DFT results

[PET-OMAD-S (machine-learned potential)] B1 indium(III) nitride: cell volume (8 atoms) = 100.6 Å³
[r2SCAN meta-GGA] Sc2Zr2MoTc7 (Cm): cell volume = 409.0 Å³, number of atoms in the cell = 24
[r2SCAN meta-GGA] ScSnO2F (P4mm): cell volume = 73.50 Å³, number of atoms in the cell = 5, volume per atom = 14.70 Å³
[GGA-PBEsol] In4Pb (P-3m1): cell volume (Z = 1) = 131.8 Å³
[GGA-PBE] LaBi2FeO6 (R3): cell volume (hexagonal axes) = 464.4 Å³, number of atoms in the cell = 30
[GGA-PBEsol] PbGe3Si (Imm2): cell volume = 506.8 Å³, number of formula units Z = 4
[r²SCAN+rVV10] Sr2ScHfAs4 (P2/m): cell volume = 197.7 Å³, number of atoms in the cell = 8, volume per atom = 24.71 Å³
[r²SCAN-L] 9R metallic lithium (R-3m): cell volume (hexagonal axes) = 175.7 Å³, number of atoms in the cell = 9
[r2SCAN meta-GGA] LuNiZn4 (P-6m2): cell volume = 91.74 Å³, number of formula units Z = 1, volume per atom = 15.29 Å³
[r2SCAN meta-GGA] GeSiP2 (R3m): cell volume (hexagonal axes) = 264.0 Å³, number of formula units Z = 3
[r²SCAN+rVV10] Sb3Se2 (I4/mmm): cell volume = 264.5 Å³, number of atoms in the cell = 10
[r2SCAN meta-GGA] TaVO5 (Pnma): cell volume = 460.6 Å³, number of atoms in the cell = 28
[r2SCAN meta-GGA] Co2VAl (Fm-3m): cell volume = 187.0 Å³, number of atoms in the cell = 16
[MACE-MPA-0 (machine-learned potential)] CoCuAl2 (P4/mmm): cell volume (4 atoms) = 49.09 Å³
[r²SCAN+rVV10] RbLiThCl6 (P-31c): cell volume (Z = 2) = 570.2 Å³
[r2SCAN meta-GGA] MnRhCoSi (F-43m): cell volume (Z = 4) = 194.7 Å³
[r²SCAN+D4] Al2TaO5F (C2/m): cell volume (36 atoms) = 396.0 Å³
[r²SCAN+rVV10] antifluorite dipotassium sulfide: cell volume (Z = 4) = 398.4 Å³
[GGA-PBEsol] SrMg2F6 (P-31m): cell volume = 122.4 Å³, number of atoms in the cell = 9
[r2SCAN meta-GGA] MnFe2Co3Si6 (C2/m) (remark: doubtful): cell volume (Z = 2) = 248.8 Å³
[DFT-LDA] SrGa2 (P6/mmm): cell volume = 72.08 Å³, number of formula units Z = 1, volume per atom = 24.03 Å³
[r2SCAN meta-GGA] Sc17TiB36 (R-3m): cell volume (hexagonal axes) = 1614 Å³, number of atoms in the cell = 162
[GGA-PBEsol] TaNb3Cr4B8 (Cm): cell volume = 311.7 Å³, number of atoms in the cell = 32
[MACE-MPA-0 (machine-learned potential)] MoAu5 (Cmmm) (remark: not the ground state): cell volume (Z = 2) = 212.7 Å³